{"compound": "Pb2S3Se2Zn3", "space_group": "R3m, no. 160", "method": "DFT-r2SCAN", "crystallographic density D_x [g cm⁻³]": 5.540, "nearest-neighbor distance averaged over all atoms [angstrom]": 2.484, "length of lattice vector a [angstrom]": 3.922, "cell length c [angstrom]": 58.36, "mean distance d_avg of the 4 nearest atoms from the Pb site [angstrom]": 2.943}
{"compound": "Al2O5Pb", "space_group": "Cmcm, no. 63", "method": "r2SCANh", "calculated E_g [eV]": 2.9}
{"compound": "scandium(III) sulfide", "space_group": "C2/m, no. 12", "system": "temperature: 300", "method": "DFT-r2SCAN", "lattice thermal conductivity along [001] at 300 K obtained by solving the BTE with r2SCAN force constants [W m⁻¹ K⁻¹]": 4.26}
{"compound": "Cr7Sn", "space_group": "Pm-3", "system": "on the lattice of Cr7Ge", "method": "DFT-r2SCAN", "589 nm reflectivity [%]": 67.92, "optical constant n at 589 nm": 3.619, "k (589 nm)": 4.878, "optical constant n at 193 nm": 1.258, "k (193 nm)": 2.545}
{"compound": "Ag2Mg3Y3", "space_group": "P-62m, no. 189", "method": "DFT-r2SCAN", "remark": "metallic, and in good metals electrons carry most of the heat", "Pugh's ratio B/G": 4.54, "longitudinal wave velocity [km/s]": 3.91, "S-wave velocity V_S [km/s]": 1.61, "average speed of sound [km/s]": 1.83, "Debye characteristic temperature [K]": 185, "theoretical minimum κ_L [W m⁻¹ K⁻¹]": 0.46}
{"compound": "ThSiO4", "space_group": "P21/c", "method": "r2SCAN shifted to the HSE06 gap", "direct absorption edge (α = 1 μm⁻¹) [eV]": 7.10, "calculated absorption onset energy minus bandgap [eV]": 0.18, "direct absorption edge (α = 10 μm⁻¹) [eV]": 7.33, "α at 589 nm (direct transitions only) [per μm]": 0.00, "photovoltaic efficiency limit of a 0.5 μm film from direct optical transitions [%]": 0.0}
{"compound": "Pd6SbTe2", "space_group": "I4mm, no. 107", "method": "DFT-r2SCAN", "density of electronic states at ε_F [per eV per atom]": 0.45}
{"compound": "Ba6N3HCl2", "space_group": "P-3m1", "method": "DFT-HSE06", "calculated E_g [eV]": 1.9}
{"compound": "zinc-blende boron arsenide", "system": "interstitial Hf (Hf_i) diffusion, +2 charge state", "method": "CCSD(T) embedded in RPA+", "remark": "r2SCAN's value in the smaller cell, where this and the later corrections are taken, differs from the larger cell's by 0.24 eV; The region's orbitals weren't clearly set apart from the rest in both structures, so the two regions may not be alike; The program warned of embedding_orbital_count_uncertain; this method missed its lab check", "energy barrier for migration in three dimensions [eV]": 2.48}
{"compound": "Ag5LaMg4", "space_group": "P4/mmm, no. 123", "method": "DFT-r2SCAN", "remark": "metallic, and in good metals electrons carry most of the heat", "Pugh's ratio B/G": 2.42, "longitudinal wave velocity [km/s]": 3.93, "S-wave velocity V_S [km/s]": 2.03, "average speed of sound [km/s]": 2.27, "Debye characteristic temperature [K]": 250, "theoretical minimum κ_L [W m⁻¹ K⁻¹]": 0.61}
{"compound": "BaCaIr2Si2", "space_group": "P4mm", "method": "r2SCAN+rVV10", "Bader volume averaged over Ba sites [Å³]": 32.9, "Bader volume averaged over Ca sites [Å³]": 18.5, "Bader volume averaged over Ir sites [Å³]": 22.4, "Bader volume averaged over Si sites [Å³]": 22.4}
{"compound": "Immm RbO(011) on P42/mnm SnO2(100)", "method": "r2SCAN+rVV10 with HSE06 band edges", "valence band offset ΔE_v (positive if lower in SnO2) [eV]": 2.75, "conduction band offset ΔE_c (positive if lower in SnO2) [eV]": 3.39}
{"compound": "RhCuZn2", "space_group": "I4/mmm", "method": "DFT-r2SCAN", "unscreened Drude plasma energy [eV]": 6.76, "lowest of the three principal unscreened plasma energies [eV]": 5.78, "lowest plasmon excitation energy [eV]": 11.71, "Q_LSP (−ε′/ε″) at 633 nm": 0.57, "percentage of solar radiation absorbed by an opaque slab [%]": 35, "VLT (10 nm film) [%]": 34}
{"compound": "Li2Tl2STe3", "space_group": "C2", "system": "+0.5% biaxial strain in the (001) plane", "method": "DFT-PBEsol", "volume [Å³/atom]": 31}
{"compound": "FeGaMn", "space_group": "Pnma, no. 62", "system": "(0 0 1) slab, Mn termination above Ga", "method": "DFT-r2SCAN", "average surface stress (f_xx + f_yy)/2 (positive in tension) [N/m]": 2.1}
{"compound": "Ge2HgMgP4", "space_group": "I-4, no. 82", "system": "-1.2% uniaxial strain along [001]", "method": "LAK", "median optical excitation energy [eV]": 4.481}
{"compound": "C10H13N3O", "space_group": "P-1, no. 2", "method": "r2SCAN+rVV10", "mean Bader effective charge Q_B of C [e]": 0.40, "mean Bader effective charge Q_B of H [e]": 0.08, "mean Bader effective charge Q_B of O [e]": -1.15, "mean Bader effective charge Q_B of N [e]": -1.31}
{"compound": "ordered Na0.5Li1.5Si3", "space_group": "Pnma, no. 62", "system": "at 600 K", "method": "DFT-r2SCAN", "lattice thermal conductivity along the a axis [W m⁻¹ K⁻¹]": 1.4, "κ_L along b [W m⁻¹ K⁻¹]": 2.1, "LTC along the c-axis [W m⁻¹ K⁻¹]": 1.4}
{"compound": "MoPd3Si5", "space_group": "P3m1, no. 156", "method": "DFT (LDA)", "electronic density of states near the Fermi level (within about 0.2 eV) [states/eV per atom]": 0.486}
{"compound": "FeGeMg2Rh4", "space_group": "P4/mmm, no. 123", "method": "DFT-r2SCAN", "second-order elastic constant C11 [GPa]": 306, "second-order elastic constant C12 [GPa]": 109, "second-order elastic constant C13 [GPa]": 121, "second-order elastic constant C33 [GPa]": 295, "second-order elastic constant C44 [GPa]": 95.8, "second-order elastic constant C66 [GPa]": 84.8}
{"compound": "Ca2IrLiO6", "space_group": "P21/c, no. 14", "method": "DFT-r2SCAN", "calculated E_gap with SO coupling [eV]": 0.00}
{"compound": "CsI6SnY", "space_group": "P312, no. 149", "method": "r2SCAN+rVV10", "energy separation between the two highest valence bands [eV]": 0.78}
{"compound": "Pd2PtTi", "space_group": "P4/mmm, no. 123", "method": "DFT-r2SCAN", "second-order elastic constant C11 [GPa]": 320, "second-order elastic constant C12 [GPa]": 180, "second-order elastic constant C13 [GPa]": 162, "second-order elastic constant C33 [GPa]": 322, "second-order elastic constant C44 [GPa]": 127, "second-order elastic constant C66 [GPa]": 137}
{"compound": "EuSn2Zn2", "space_group": "P21/m, no. 11", "method": "DFT-r2SCAN", "volume [Å³/atom]": 24}